DFT results

According to r2SCAN, KBa2Zn3F12 (R-3m) has a nearest neighbours (Zn–F) of 1.94 Å, a nearest neighbours (Ba–F) of 2.51 Å and a nearest neighbours (K–F) of 2.68 Å.

At the r2SCAN level, AuCr2S4 (Fd-3m) shows a nearest neighbours (Cr–S) of 2.40 Å and a nearest neighbours (Au–S) of 2.42 Å.

According to r²SCAN+U, Tl2MgV3F12 (C2/m) has a nearest neighbours (V–F) of 1.91 Å, a nearest neighbours (Mg–F) of 1.97 Å and a nearest neighbours (Tl–F) of 2.79 Å.

At the r2SCAN level, Sr2MgGa3Sn4 (P-4m2) shows a nearest neighbours (Ga–Sn) of 2.67 Å, a nearest neighbours (Mg–Sn) of 2.87 Å and a nearest neighbours (Sr–Sn) of 3.65 Å.

According to r2SCAN, Zr3Co2Ga3 (Cmcm) has a nearest neighbours (Co–Ga) of 2.36 Å and a nearest neighbours (Zr–Co) of 2.74 Å.

According to r2SCAN, Na2Ca2F7 (P-4m2) has a nearest neighbours (Na–F) of 2.19 Å, a nearest neighbours (F–F) of 2.22 Å and a nearest neighbours (Ca–F) of 2.33 Å.

According to r²SCAN+rVV10, Lu4CoCl5 (C2/m) has a nearest neighbours (Lu–Co) of 2.50 Å and a nearest neighbours (Lu–Cl) of 2.67 Å.

At the r2SCAN level, ScFe4Al8 (I4/mmm) shows a nearest neighbours (Fe–Fe) of 2.49 Å, a nearest neighbours (Fe–Al) of 2.50 Å and a nearest neighbours (Sc–Al) of 2.91 Å.

At the r²SCAN+rVV10 level, Ba8CuAu3 (R-3m) shows a nearest neighbours (Ba–Cu) of 3.22 Å and a nearest neighbours (Ba–Au) of 3.24 Å.

According to r²SCAN+rVV10, SrCuPuSe3 (Cmcm) has a nearest neighbours (Cu–Se) of 2.44 Å, a nearest neighbours (Pu–Se) of 2.89 Å and a nearest neighbours (Sr–Se) of 3.10 Å.

At the r2SCAN level, BaZnSi (Pmmm) shows a nearest neighbours (Si–Si) of 2.43 Å, a nearest neighbours (Zn–Si) of 2.48 Å and a nearest neighbours (Ba–Zn) of 3.49 Å.

According to r²SCAN+rVV10, Ba4Se3Br (I4/mmm) has a nearest neighbours (Ba–Se) of 3.20 Å and a nearest neighbours (Ba–Br) of 3.29 Å.